Boltzmann equation in r2SCAN+rVV10, with Ce's mass set to 232 gives Li2CeP2 [P-3m1] (temperature: 300, grain: 50, mass of: Ce, mass: 232.0) a mean lattice thermal conductivity in grains of 50 nm at 300 K by the Boltzmann equation in r2SCAN, with one element's mass changed of 3.84 W/(m K).